Within r²SCAN, AgSc3N (P4/mbm, #127) is found to have a permittivity at 633 nm (ε1) of 4.8 and a permittivity at 633 nm (ε2) of 13.